DFT results

Within HSE06+D3(BJ), C14H20MnN2O10 (P-1) is found to have a magnetic moment per formula unit of 5.00 μB.
CdCl2-type Cl2Co was studied in LAK (remark: other calculations of this phase find no net moment), where its total magnetic moment equals 3.0 μB per formula unit.
Fe2P4RhRu (Pm) was studied in GGA-PBEsol, where its net magnetic moment equals 0.13 μB/formula unit.
andalusite-type Al2GeO5 was studied in HSE06, where its magnetic moment equals 0.00 μB per formula unit.
Within r²SCAN, CuO3Ta (P-1) is found to have a total spin moment of 0.00 μB/formula unit.
Cl8MnW2 (P2/m) was studied in r²SCAN+U+rVV10, where its total spin moment equals 0.00 μB/formula unit.
Heusler GaMnRu2 was studied in r²SCAN, where its total magnetization per formula unit equals 0.00 Bohr magnetons.
CCaO3 (P-1) was studied in r²SCAN, where its net moment per formula unit equals 0.00 μB.
Within SCAN0, F6NiSn2 (P-3) (remark: other calculations of this phase find no net moment) is found to have a total magnetic moment of 2.00 μB/formula unit.
Within GGA-PBEsol, Co2CrFeP2 (P-62m) (remark: another spin order may be lower) is found to have a net moment per formula unit of 3.36 μB.
B4O11P2 (Cm) was studied in r²SCAN, where its magnetic moment equals 0.00 μB/formula unit.
Within r²SCAN+rVV10, SSe5Zr2 (P-1) is found to have a total magnetic moment per formula unit of 0.00 μB.